DFT results

When Sr2IrB10 in Pbam is calculated with DFT-r2SCAN, the L* is 66, the CIELAB red-green coordinate a* is -2, the CIELAB yellow-blue coordinate b* is 5 and the metric chroma C*_ab is 6.
When a (11-20)-oriented trigonal LaZnGeH surface in P3m1 is calculated with r²SCAN+rVV10, the surface energy is 1.42 J m-2.
We ran r²SCAN+rVV10 on triclinic C27H29NO6S in P1 and found that its closest H–N contact distance is 1.02 Å, its closest C–H contact distance is 1.08 Å, its closest C–C contact distance is 1.39 Å, its closest C–O contact distance is 1.40 Å and its closest O–S contact distance is 1.45 Å.
We ran DFT-r2SCAN on orthorhombic La2Pd2Cu in Immm and found that its optical dielectric constant (real part, 633 nm) is -4.1 and its imaginary part of the relative permittivity at 633 nm is 15.